At the DFT-PBEsol level, MgZrSc₅Sn in Amm2 shows a cell volume of 356.8 Å³ and a number of atoms in the cell of 16. At the r2SCAN+D3(BJ) level, InSbS in Cm shows a unit cell volume of 333.2 Å³ and a number of atoms in the cell of 12. At the DFT-r2SCAN level, MgTi₅ in P6̄m2 shows a cell volume of 108.1 Å³ and a number of atoms in the cell of 6. According to r2SCAN+rVV10, Rb₂LiCrI₆ in P3̄m1 has a unit cell volume (10 atoms) of 372.1 Å³. At the DFT-HSE06 level, K₃Cu₃P₂ in R3̄m shows a conventional cell volume (hexagonal axes, 24 atoms) of 572.9 Å³. At the DFT-PBE level, InAlO3 in Cm shows a cell volume of 235.3 Å³ and a number of formula units Z of 4. At the DFT-PBEsol level, Co₂PtNiAlSi in I2₁2₁2₁ shows a unit cell volume (Z = 4) of 317.9 Å³. At the r2SCAN+rVV10 level, K₅Te₃ in I4/m shows a volume of the conventional unit cell of 1183 Å³ and a number of formula units Z of 4.